LaIrPt intermetallic in Imma | DFT (r2SCAN) | unit cell volume (12 atoms) 232.9 Å³
Fe₂Pd₂Ni₃ intermetallic in C2/m | DFT-PBEsol | unit cell volume (14 atoms) 167.9 Å³
cubic spinel CuRh₂O₄ | MACE-MPA-0 (machine-learned potential) | unit cell volume 639.5 Å³ | number of formula units Z 8
chromium titanium vanadium sulfide (CrTi₂V₂S₆) in R-3 | DFT (r2SCAN) | unit cell volume (hexagonal axes, Z = 3) 553.1 Å³
Au₂Ag₃ intermetallic in I4/mmm | DFT (LDA) | unit cell volume 163.7 Å³ | number of atoms in the cell 10
YScInN3 in Imm2 | DFT (r2SCAN) | unit cell volume (12 atoms) 155.6 Å³ | volume per atom 12.97 Å³
cadmium hafnium tin oxide (Cd₂HfSnO₆) in R3 | DFT-PBEsol | unit cell volume (hexagonal axes) 375.3 Å³ | number of atoms in the cell 30
Pt7InSi2 in I4/mmm | DFT (r2SCAN) | unit cell volume (Z = 2) 314.8 Å³ | volume per atom 15.74 Å³
NiCo2Pt in P4/mmm | DFT-PBEsol | unit cell volume 46.89 Å³ | number of atoms in the cell 4 | volume per atom 11.72 Å³
Pt2SnSe6 in P-31m | r2SCAN+rVV10 | unit cell volume (9 atoms) 217.0 Å³
Zn4SSe2Te in Pm | DFT-PBE | unit cell volume 193.1 Å³ | number of atoms in the cell 8
yttrium magnesium oxide (Y₂MgO₄) in P6₃/mmc | DFT (r2SCAN) | unit cell volume (14 atoms) 182.6 Å³
sodium mercury sulfide (Na₂HgS₂) in I4/mmm | DFT-PBEsol | unit cell volume (Z = 2) 256.4 Å³ | volume per atom 25.64 Å³
magnesium rhodium phosphide (Mg₄Rh₃P) in Im-3m | DFT (r2SCAN) | unit cell volume (16 atoms) 240.0 Å³
Ta3SiC4 in P-43m | PET-OMat-S (machine-learned potential) | unit cell volume (Z = 1) 106.5 Å³ | volume per atom 13.31 Å³
mariinskite (beryllium chromite) | r2SCAN+U | unit cell volume (Z = 4) 253.7 Å³
KNa(N3)2 in C2/m | r2SCAN+rVV10 | unit cell volume 254.6 Å³ | number of atoms in the cell 16
RbAg4Cu3F12 in Im-3 | r2SCAN+U | unit cell volume (Z = 2) 584.4 Å³
cesium rubidium oxide (CsRb₃O₄) in C2 | RPBE | unit cell volume 420.3 Å³ | number of atoms in the cell 16 | volume per atom 26.27 Å³
SnSSe in Pm | HSE06+D3 | unit cell volume (Z = 4) 301.2 Å³
SnSi₃CGe₃ in Pm | DFT (r2SCAN) | unit cell volume (Z = 1) 158.8 Å³
Ni₂CuAl₅ intermetallic in Pm | DFT-PBEsol | unit cell volume (Z = 1) 106.0 Å³ | volume per atom 13.25 Å³
nickel cobalt ruthenium silicide (Ni₂Co₃RuSi₄) in Pmm2 | DFT-PBEsol | unit cell volume (Z = 1) 117.7 Å³
Ga2Al2NSb3 in P3m1 | DFT-PBEsol | unit cell volume 191.4 Å³ | number of atoms in the cell 8
NaGeTaO₅ in C2/c | DFT (r2SCAN) | unit cell volume 410.9 Å³ | number of formula units Z 4
LaAgGa2Al in I-4m2 | DFT (LDA) | unit cell volume (Z = 2) 193.2 Å³
BaMnPF in P4/nmm | r2SCAN+rVV10 | unit cell volume 168.1 Å³ | number of formula units Z 2
VIrSn in F-43m | DFT-PBEsol | unit cell volume (12 atoms) 218.3 Å³
YSc₃AlGaN₆ in C2 | DFT-PBE | unit cell volume 276.6 Å³ | number of atoms in the cell 24
Sc₆Sn₂SiTe₃ in C2/m | HSEsol+SOC | unit cell volume (Z = 2) 576.6 Å³
Zn₂SSe in R3m | PET-OMAD-S+D3(BJ) (machine-learned potential) | unit cell volume (hexagonal axes) 241.5 Å³ | number of formula units Z 3 | volume per atom 20.13 Å³
ScAgP2S6 in P-31c | DFT (LDA) | unit cell volume 393.6 Å³ | number of formula units Z 2